- Ca2Rh3Zn (R-3m): r2SCAN meta-GGA V/N 17.6 Å3/atom
- SnCSi (Imm2): r2SCAN+SOC N(E) within ~0.2 eV of E<sub>F</sub> 0.185 states/eV per atom
- Pm-3m TiIr3(100) on P63/mmc NiSb(10-10): r2SCAN+rVV10 work of separation (WoS) 3.00 J/m2, minimum distance across the interface d<sub>min</sub> 2.43 Å, work function difference (TiIr<sub>3</sub> minus NiSb) 0.365 eV
- triclinic Hf<sub>3</sub>TiO<sub>8</sub> (P-1), O vacancy (V<sub>O</sub>), 2i site at (0.43, 0.66, 0.92): r2SCAN with HSE06 band edges (remark: further charges may be stable) (+/2+) level relative to the valence band maximum 3.70 eV, (+/2+) level's depth below the conduction band minimum 0.89 eV, (0/+) level relative to the valence band maximum 3.98 eV, (0/+) level's depth below the conduction band minimum 0.61 eV